Task: estimate the r2SCAN+rVV10 result for LiBa3Sn3 (C2/m).
Answer: conventional cell volume (28 atoms) 1010 Å³ and volume per atom 36.08 Å³

Q: What does PBE give for CuAlI4 (I-4)?
A: The conventional cell volume (Z = 2) is 494.0 Å³ and the volume per atom is 41.17 Å³.

Task: estimate the r2SCAN result for KRuO3 (R-3m).
Answer: conventional cell volume (hexagonal axes) 425.5 Å³ and number of atoms in the cell 30

Q: What does PET-OMat-S (machine-learned potential) give for platinous sulfide (P4_2/mmc)?
A: The conventional cell volume (4 atoms) is 76.06 Å³.

Q: What does PET-OMAD-S (machine-learned potential) give for gallium(III) phosphate (I-4)?
A: The conventional cell volume is 181.2 Å³ and the number of formula units Z is 2.

Q: What does PBEsol give for ThGaGe (P-6m2)?
A: The conventional cell volume (Z = 1) is 64.86 Å³.

Task: estimate the PBEsol result for Ti2Pt3Ni3 (Pmmm).
Answer: conventional cell volume 104.8 Å³ and number of formula units Z 1

Q: What does rev-vdW-DF2 give for SnGe3Se2Te2 (Pm)?
A: The conventional cell volume (8 atoms) is 214.0 Å³.

Q: What does r2SCAN give for NbTa3Si2 (Fmm2)?
A: The conventional cell volume is 386.0 Å³, the number of formula units Z is 4 and the volume per atom is 16.08 Å³.

Task: estimate the PBEsol result for VNi5 (C2/m).
Answer: conventional cell volume (12 atoms) 127.3 Å³

Q: What does r2SCAN give for Sr4Pd4O11 (P1)?
A: The conventional cell volume is 248.0 Å³ and the number of formula units Z is 1.

Task: estimate the r2SCAN result for La2Ni3GaGe4 (P-4m2).
Answer: conventional cell volume (Z = 1) 176.5 Å³

Q: What does MACE-MPA-0 (machine-learned potential) give for Ag2CdGeTe4 (I-42m)?
A: The conventional cell volume is 536.5 Å³, the number of atoms in the cell is 16 and the volume per atom is 33.53 Å³.

Task: estimate the SCAN+rVV10 result for Hf2TiS5Se (Cm).
Answer: conventional cell volume (Z = 2) 390.8 Å³ and volume per atom 21.71 Å³

Task: estimate the r2SCAN+D4 result for CuHS (P-3m1).
Answer: conventional cell volume 81.90 Å³, number of atoms in the cell 6 and volume per atom 13.65 Å³

Q: What does PBEsol give for La3CoGa10 (Immm)?
A: The conventional cell volume (Z = 2) is 555.2 Å³.

Q: What does r2SCAN give for PbBi (P4/mmm)?
A: The conventional cell volume is 64.26 Å³, the number of atoms in the cell is 2 and the volume per atom is 32.13 Å³.

Task: estimate the r2SCAN+rVV10 result for Cs2Pd3S4 (Fmmm).
Answer: conventional cell volume (Z = 4) 933.1 Å³

Q: What does r2SCAN+U+rVV10 give for LiV2O3(OH) (P2_1/m)?
A: The conventional cell volume (16 atoms) is 145.0 Å³.

Q: What does r2SCAN give for cubic lutetium dihydride?
A: The conventional cell volume is 124.4 Å³, the number of formula units Z is 4 and the volume per atom is 10.37 Å³.

Q: What does r2SCAN give for Ag2ZnSiS4 (C2)?
A: The conventional cell volume (Z = 2) is 332.4 Å³.

Task: estimate the PBEsol result for Ta7W (P-4m2).
Answer: conventional cell volume 142.6 Å³, number of formula units Z 1 and volume per atom 17.83 Å³

Q: What does PBEsol give for BaHfO2Cl2 (P4mm)?
A: The conventional cell volume is 112.3 Å³, the number of atoms in the cell is 6 and the volume per atom is 18.72 Å³.

Q: What does PET-OMAD-S (machine-learned potential) give for K2AgRhCl6 (Fm-3m)?
A: The conventional cell volume is 966.1 Å³, the number of atoms in the cell is 40 and the volume per atom is 24.15 Å³.